First-principles data

Crystal & Space group & System & Functional & Remark & Result \\
\hline
Au$_{4}$CuIn$_{4}$ & I-42m & - & r²SCAN & - & volume 21.8 Å³ per atom \\
La$_{2}$S$_{5}$Zr & Pnma & - & r²SCAN & - & mean phonon frequency (La) 111 cm-1; mean phonon frequency (Zr) 164 cm-1; mean phonon frequency (S) 231 cm-1 \\
Cl$_{5}$CsPu & C2/c & - & r²SCAN+rVV10 & - & nearest neighbours (Pu–Cl) 2.54 Å; nearest neighbours (Cs–Cl) 3.55 Å \\
CaO$_{4}$Rh$_{2}$ & Fd-3m & temp. 300 K & r²SCAN & - & median free path (heat carriers) 91 nm; median speed (heat carriers) 3.2 km/s; median lifetime (heat carriers) 23 ps \\
Cd$_{3}$PbSe$_{4}$ & Cm & - & GGA-PBEsol & - & mean electron effective mass 0.28 electron masses \\
titanium(IV) oxide(B) & C2/m & Tb incorporated on the Ti sublattice, site 4i at 0.1 0 0.21 & HSE & 4f levels left out & transition level above valence band (+3/-1) 1.19 eV; transition level below conduction band (+3/-1) 3.19 eV \\
CsH$_{4}$N$_{2}$O$_{2}$P & P4$_{3}$2$_{1}$2 & - & r²SCAN & - & electron density of states mass 0.45 m_e; effective density of conduction states at 300 K 7.6e+18 per cm³; distance to the next conduction band 0.60 eV; hole mass 3.3 m_e; hole density of states mass 3.1 m_e; effective density of valence states at 300 K 1.4e+20 per cm³ \\
BaO$_{3}$Si & P2$_{1}$2$_{1}$2$_{1}$ & temperature: 150 & Boltzmann equation in r²SCAN & - & mean lattice thermal conductivity at 150 K by the Boltzmann equation in r2SCAN 1.62 W/(m K); lattice thermal conductivity in its worst direction at 150 K by the Boltzmann equation in r2SCAN 1.04 W/(m K); ratio of the best direction's lattice thermal conductivity to the worst's at 150 K by the Boltzmann equation in r2SCAN 2.59; mean width of the phonons, as a share of their frequency, at 150 K by the Boltzmann equation in r2SCAN 4.37 %; share of the lattice thermal conductivity that is tunnelling between modes at 150 K by the Boltzmann equation in r2SCAN 12.82 % \\
BiLaO$_{6}$Sr$_{2}$ & C2/m & - & r²SCAN & - & volume 16.1 Å³ per atom \\
monoclinic As2Se3 & P21/c & interstitial Co & r²SCAN+rVV10 with HSE06 band edges & - & emission width at 300 K (hole capture at charge -1) 0.28 eV \\
AlCrFe & I4mm & - & r²SCAN & - & calculated band gap 0.00 eV \\
Be$_{2}$NiRhTa$_{2}$ & Cmcm & - & r²SCAN & - & density 11.88 g/cm³; energy above competing phases 105 meV/atom; cohesive energy 5.96 eV/atom; states at Fermi level 0.75 per eV per atom \\
CCoO$_{3}$ & Cmcm & - & r²SCAN+U & - & mean spins with what they induce (Co) 3 μB \\
Mg$_{3}$Sr$_{2}$Zn$_{4}$ & Cmce & - & r²SCAN & - & mean Bader basin volume (Sr) 21.3 Å³; mean Bader basin volume (Mg) 11.1 Å³; mean Bader basin volume (Zn) 34.2 Å³ \\
AsNV$_{2}$ & P6$_{3}$/mmc & - & HSE & - & calculated band gap 0.00 eV \\
MgHgCd2Se4 & I-42m & - & HSE & - & lattice thermal conductivity in its best direction at 300 K by the Boltzmann equation in HSE06 2.52 W/(m K); rise in the lattice thermal conductivity in HSE06 at 300 K with one isotope of each element 0.9 % \\
FeGe$_{2}$ & P4$_{2}$/mnm & V$_\text{Ge}^{0}$ defect, 24 atoms per supercell & AM05 & doubtful: the moment doesn't fit the electron count, so bands are partly filled on this k-mesh & net spin moment of the cell 1.316 μB; largest spin moment on one atom 0.865 μB \\
As$_{4}$SiSnZn$_{2}$ & I-4 & - & r²SCAN & - & shear modulus 40.9 GPa; Young's modulus 102 GPa; Poisson ratio 0.25; density 5.14 g/cm³; hydrostatic bulk modulus 68.8 GPa; universal anisotropy index 0.52 \\
AuMg$_{2}$N & R3m & - & PET-OMAD-S (machine-learned potential) & - & bulk modulus 93 GPa \\
C$_{20}$H$_{20}$Cl$_{2}$MnN$_{4}$O$_{2}$ & P-1 & - & r²SCAN+rVV10 & - & elastic constant (C24) 3.5 GPa; elastic constant (C25) 3.0 GPa; elastic constant (C26) -1.0 GPa; elastic constant (C34) 4.9 GPa; elastic constant (C35) 4.8 GPa; elastic constant (C36) 0.0 GPa \\
Ir$_{3}$PY & I4mm & - & r²SCAN & - & wavelength (dip in reflectance) 510 nm; reflectance (dip in reflectance) 50 % \\
Cu$_{3}$Rh$_{4}$Sb & I4/mmm & - & r²SCAN & - & plasma frequency 4.31 eV; rms Fermi velocity 3.03 ×10⁵ m/s; resistivity times mean free path 9.64 ×10⁻¹⁶ Ω m²; lowest plasma frequency 4.20 eV; highest plasma frequency 4.51 eV; resistivity times mean free path along best axis 9.30 ×10⁻¹⁶ Ω m² \\
Pd$_{2}$Rh$_{2}$Ru & P-3m1 & - & HSE & - & calculated band gap 0.00 eV \\
Al$_{4}$Co$_{2}$O$_{12}$Zn$_{3}$ & C2/m & - & r²SCAN+U & - & volume 9.4 Å³ per atom \\